First-principles data

| Formula | Space group | Theory | Result |
|---|---|---|---|
| HgZn3S4 | #8 | DFT (PBEsol) | unit-cell volume (16 atoms) 330.0 Å³; volume per atom 20.63 Å³ |
| SrCdSn2O6 | #146 | PET-OMAD-S (machine-learned potential) | volume of the unit cell (hexagonal axes, Z = 3) 413.9 Å³ |